Calculated properties

monoclinic Na2PdCl6 (sodium hexachloropalladate(IV)) (P21/c); r²SCAN shifted to the HSE06 gap; index of refraction at 12° to the a-axis for a wavelength of 589 nm 2.31; refractive index along the b axis at 589 nm 2.33; n (λ = 589 nm, E at 22° to c) 2.35
monoclinic Tl4Rb3Cl8 (C2/m); r²SCAN+rVV10 shifted to the HSE06 gap; nc(589 nm) 1.78; index of refraction for 589 nm light polarized perpendicular to the bc-plane 1.89; refractive index along the b axis at 589 nm 1.89